formula & symmetry & method & unit cell volume [Å³] & number of atoms in the cell \\
\hline
Nb3SBr7 & P3m1 & r2SCAN+rVV10 & 277.0 & 11 \\